Simulation summary

1. magnesium nickel oxide (Mg₃NiO₄) (Pm3̄m): r2SCAN+U net moment per formula unit 0.00 μB
2. lithium copper titanium bromide (LiCuTiBr₆) (P1): HSEsol total magnetic moment 0.00 μB/formula unit
3. Mn5Sc2S8 (I-4m2): r2SCAN magnetic moment 0.00 μB per formula unit
4. Rb2CdAu4Te4 (C222): r2SCAN+rVV10 magnetic moment per formula unit 0.00 μB